First-principles data

r²SCAN with hybrid band edges predicts that a Ga0.7Si0.3O1.65/GaN stack (remark: a learned potential made the glass; this method failed a lab check: barrier for electrons) has an electron barrier of 1.50 eV.
r²SCAN+rVV10 with HSE06 band edges gives a VS2 contact to ML h-BN an electron barrier of 4.445 eV and a hole barrier of 1.175 eV.